r²SCAN with HSE06's shift run on amorphous Ga27Ge38Se35 (remark: a learned potential made the glass) finished: index of refraction at 1550 nm = 3.526
r²SCAN+rVV10 with HSE06 band edges run on cubic barium oxide (100) with a fcc silver(100) overlayer (remark: this method failed a lab check: a barrier's change between two metals on one substrate) finished: Schottky barrier height for electrons = 1.45 eV, Schottky barrier height for holes = 1.77 eV
HSE06 with spin–orbit coupling run on BaAg2GeSe4 (space group I222, no. 23), mobile electrons finished: largest ratio of power factor to scattering time at 300 K = 5.3 ×10¹⁰ W/(m K² s), largest ratio of power factor to scattering time at 600 K = 15 ×10¹⁰ W/(m K² s), largest ratio of power factor to scattering time at 900 K = 23 ×10¹⁰ W/(m K² s)
r²SCAN run on Y2RuIrGa (space group Imm2, no. 44) finished: V_zz at the Y nucleus = -7.91 ×10²¹ V/m², η_Q(Y) = 0.43, V_zz at the Ru nucleus = -15.9 ×10²¹ V/m², η_Q(Ru) = 0.37, magnitude of C_Q(Ru) = 176 MHz, highest ν_NQR(Ru) = 51.6 MHz
r²SCAN run on PrNiGe3 (space group Cmmm, no. 65) finished: resistivity ρ_a at T = 300 K = 23 uOhm cm, b-axis resistivity at 300 K = 91 uOhm cm, electrical resistivity along the c axis at 300 K = 26 uOhm cm
r²SCAN run on CaY4S7 (space group Cm, no. 8) finished: E above hull = 27 meV per atom, cohesive energy of the solid = 5.66 eV/atom, D_calc = 3.70 g/cm³
r²SCAN+rVV10 run on Li2C5O5·2H2O (space group C2/c, no. 15) finished: E above hull = 177 meV per atom, cohesive energy of the solid = 5.05 eV/atom, D_calc = 1.83 g/cm³
HSE run on Pd2ZrSn (space group P6_3/mmc, no. 194) finished: theoretical energy band gap = 0.0 eV
r²SCAN+rVV10 run on ordered Hg0.75Cd0.25Te (space group P-43m, no. 215), Ag(i) defect finished: Ag–host binding energy for a single guest atom = -1.19 eV, ΔV_rel(Ag_i) = 7.0 Å³, Ag-induced change in net cell magnetic moment (one atom added) = 0.00 Bohr magnetons
HSEsol run on cubic CdO2 finished: theoretical energy band gap = 3.0 eV
r²SCAN+rVV10 run on PbSn2Br6 (space group R-3m, no. 166) finished: effective mass of electrons = 0.50 m_e
r²SCAN run on K6PbF8 (space group R-3, no. 148) finished: ab-plane effective electron mass = 1.3 m_e, effective electron mass in the c direction = 2.9 m_e
PBEsol+SOC run on Mo3Pt12Al (space group P4/mmm, no. 123) finished: net spin moment = 0.3 Bohr magnetons per atom
r²SCAN+U run on CaCoSi4O10 (space group Ccce, no. 68) finished: mean on-site interatomic force constant (IFC) for Ca = 116 N/m, mean on-site interatomic force constant (IFC) for Co = 206 N/m, mean on-site interatomic force constant (IFC) for Si = 771 N/m, mean on-site interatomic force constant (IFC) for O = 365 N/m
r²SCAN run on TaO2 (space group I41/a) finished: enthalpy of formation = -2.9 eV/atom
r²SCAN run on 4H-SiC, O(C)–F(i) center finished: binding energy of the complex ((O(C)-F(i))• from O(C)•• + F(i)′, positive means attraction) = 2.99 eV, binding energy of the complex ((O(C)-F(i))× from O(C)• + F(i)′, positive means attraction) = 2.29 eV
GGA-PBEsol run on orthorhombic GdFeO3 finished: highest Γ-point phonon frequency including LO-TO splitting = 558 cm-1
r²SCAN+rVV10 run on Ba3Ag3InTe6 (space group Cmc2_1, no. 36) finished: V_zz at the In nucleus = -2.71 ×10²¹ V/m², η_Q(In) = 0.80, magnitude of C_Q(In) = 50.6 MHz, highest ν_NQR(In) = 7.98 MHz
MS1 run on NpTe (space group Pm-3m) finished: V/N = 25 Å^3/atom
HSE run on AgMnCl3 (space group R-3) finished: theoretical energy band gap = 4.0 eV
r²SCAN run on MnFe4Ru (space group F-43m, no. 216) finished: CIE L* = 80, CIELAB a* = 0.00, b* coordinate in CIELAB colour space = -1, chroma in the CIE L*a*b* colour space = 1
r²SCAN run on IrF4 (space group Fdd2, no. 43), at 600 K finished: κ_lat = 2.1 W m⁻¹ K⁻¹, κ_lat without phonon-isotope scattering = 2.1 W m⁻¹ K⁻¹, lattice contribution to the thermal conductivity with 100 nm grains = 1.7 W m⁻¹ K⁻¹, lattice heat diffusivity = 0.69 mm²/s, ρc_v = 3.04 MJ/(m³ K), anharmonic phonon linewidth as a percentage of phonon frequency (weighted by heat capacity) = 6.0
r²SCAN run on Cr(Se2O5)(SeO4) (space group Cc, no. 9) finished: shortest Se–O bond length = 1.59 angstrom, shortest Cr–O bond length = 1.82 angstrom
HSE06 with spin–orbit coupling run on Nb2NiSe2S4 (space group C2/m, no. 12) finished: Seebeck coefficient S (undoped, DOS scattering, 300 K) = 3 uV/K, Seebeck coefficient S (undoped, DOS scattering, 600 K) = 40 uV/K, Seebeck coefficient S (undoped, DOS scattering, 900 K) = 51 uV/K
r²SCAN run on Ni2CuB (space group C2/m, no. 12) finished: stiffness matrix element C44 = 75.7 GPa, stiffness matrix element C55 = 88.4 GPa, stiffness matrix element C66 = 124 GPa, stiffness matrix element C15 = 26.7 GPa, stiffness matrix element C25 = 6.9 GPa, stiffness matrix element C35 = -15.5 GPa
GGA-PBEsol run on BaCuPSe4 (space group I-4, no. 82) (remark: without LO-TO splitting) finished: ω_max(Γ) = 395 cm-1
r²SCAN run on CoSbSe (space group P2_13, no. 198) finished: effective mass of electrons = 2.20 m_e
HSE run on SrNi4P6 (space group C2/c, no. 15) finished: theoretical smallest direct gap = 0.68 eV, theoretical E_g^SOC = 0.60 eV
r²SCAN+D3 run on amorphous As44S56 (remark: a learned potential made the glass) finished: energy of formation (E_form) = -0.0551 eV/atom
r²SCAN run on Cu2Ga2TeS3 (space group C2, no. 5) finished: D_calc = 4.95 g/cm³, decomposition energy ΔE_d (compound minus competing phases) = 42 meV per atom, cohesive energy of the solid = 3.64 eV/atom
r²SCAN run on FrPd2O3 (space group R-3m, no. 166) finished: effective mass of electrons = 7.50 m_e
r²SCAN+rVV10 run on C13H11FO4 (space group P-1, no. 2) finished: B_0 = 13 GPa